1. MgCu47Sn16 in Cm: r²SCAN net magnetic moment 0.00 μB per formula unit
2. CsAu4P4 in I-4m2: PBEsol net magnetic moment 0.00 μB per formula unit
3. HoRu3C in Pm-3m: r²SCAN (remark: 4f moments left out) net magnetic moment 0.00 μB per formula unit
4. MnRhBe2 in Fm-3m: r²SCAN net magnetic moment 3.34 μB per formula unit
5. Ba11Cd8Bi14 in C2/m: PBEsol net magnetic moment 0.00 μB per formula unit
6. HgS in Pnma, #62: rev-vdW-DF2 net magnetic moment 0.00 μB per formula unit
7. ICl3 in Pnma, #62: HSE06+D3 net magnetic moment 0.00 μB per formula unit
8. Li4Mo3O8 in R3m: PBE net magnetic moment 0.00 μB per formula unit
9. kieserite-type FeSO4·H2O: r²SCANh (remark: in its own antiferromagnetic order) net magnetic moment 0.00 μB per formula unit
10. Ba2CoInO5 in Imma, #74: r²SCAN+U net magnetic moment 0.00 μB per formula unit
11. ScInSe2 in P63/mmc: r²SCAN+rVV10 net magnetic moment 0.00 μB per formula unit
12. K5CuO2I2 in Pbam, #55: r²SCAN net magnetic moment 0.00 μB per formula unit
13. InIr2O6 in P21/m: r²SCAN net magnetic moment 0.00 μB per formula unit
14. RaFeSi2O6 in P4/mmm, #123: r²SCAN+U net magnetic moment 0.00 μB per formula unit
15. K4SeS2 in R-3m, #166: r²SCAN net magnetic moment 0.00 μB per formula unit
16. AgCdInPo3 in Cm, #8: r²SCAN+rVV10 net magnetic moment 0.00 μB per formula unit